r2SCAN gives LaO(OH) in Pmn21 a volume of the conventional unit cell of 105.7 Å³ and a number of atoms in the cell of 8.